Computed values

## LiCaBN2 (I-4m2)
hybrid DFT (HSE06) results
unit cell volume (10 atoms): 161.8 Å³

## Cu4SnPb7 (P-43m)
HISS results
unit cell volume: 297.7 Å³
number of formula units Z: 1

## Be4Se3S (P-43m)
optB88-vdW results
unit cell volume: 133.6 Å³
number of formula units Z: 1
volume per atom: 16.70 Å³

## AuCuIn2 (P-6m2)
hybrid DFT (HSE06) results
unit cell volume (Z = 1): 78.68 Å³
volume per atom: 19.67 Å³

## Hf2TaC3 (I4/mmm)
DFT (PBE) results
unit cell volume (12 atoms): 144.5 Å³
volume per atom: 12.04 Å³

## GdPb (P4/mmm)
DFT (r2SCAN) results
unit cell volume (2 atoms): 56.80 Å³

## Ag4In3Al(SeO4)8 (C2/m)
r2SCANh results
unit cell volume: 1359 Å³
number of formula units Z: 2

## Sc2Te3 (scandium(III) telluride) (R-3c)
DFT (r2SCAN) results
unit cell volume (hexagonal axes, Z = 6): 915.9 Å³

## Ti3Re2Au (P4/mmm)
DFT (r2SCAN) results
unit cell volume: 93.66 Å³
number of atoms in the cell: 6

## CaNiCuSi2 (I-4m2)
DFT (r2SCAN) results
unit cell volume (10 atoms): 155.6 Å³

## orthorhombic CuGeO3 (Pmma)
HSE06+D3(BJ) results
remark: not the ground state
unit cell volume: 117.6 Å³
number of atoms in the cell: 10

## Ni5InP (P4/mmm)
DFT (r2SCAN) results
unit cell volume: 84.93 Å³
number of atoms in the cell: 7